DFT results

Compound & Symmetry & Case & Method & Result \\
\hline
Cs$_2$LiInSb$_2$ & Ibam & - & r2SCAN+rVV10 & electron m* (∥ a) 0.34 m0; electron effective mass m$_e$* along the c direction 0.48 m0; electron effective mass along the b axis 1.6 m0 \\
Ag$_2$CuO$_4$ & P$\bar{1}$ & - & r2SCAN+U, with independent particles & imaginary refractive index k of the film at 365 nm 2.14; index of refraction of the film at 365 nm 1.67 \\
PbLa$_2$Te$_4$ & I$\bar{4}$2d & - & r²SCAN & formation enthalpy -1.4 eV atom⁻¹ \\
HfNi$_{15}$Al$_4$ & P4/mmm & - & r²SCAN & d$_{NN}$(Ni–Al) 2.48 Å; first-neighbor distance r(Ni–Ni) 2.48 Å; d$_{NN}$(Hf–Ni) 2.53 Å \\
CaGaO(BO$_3$) & Ccc2 & - & r²SCAN & conduction-band density-of-states effective mass 0.52 m0; N$_c$ at room temperature 9.4e+18 per cm³; energy separation to the next conduction band 1.85 eV; hole effective mass 17 m0; DOS effective mass m*$_{DOS}$ (holes) 20 m0; effective valence band density of states (300 K) 2.3e+21 per cm³ \\
La$_2$PbTiO$_6$ & R3 & Bi dopant on a Pb site, on 1 of 4 sublattice sites & PBEsol+U & total spin moment per cell 1 μB; largest local magnetic moment (spin contribution) 0.486 μB \\
CeTh$_2$O$_6$ & P$\bar{3}$m1 & - & r²SCAN & d$_{NN}$(Ce–O) 2.35 Å; d$_{NN}$(Th–O) 2.40 Å \\
FrKF$_2$ & R$\bar{3}$m & under biaxial strain of -3.6% in the (0001) plane, other dimensions fixed & GGA-PBEsol & lowest zone-centre optic mode frequency (negative when imaginary) 71.72 1/cm; mean clamped-ion dielectric constant 2.511; static refractive index n(0) averaged over directions 1.585; linear birefringence (e-ray index minus o-ray index) -0.046 \\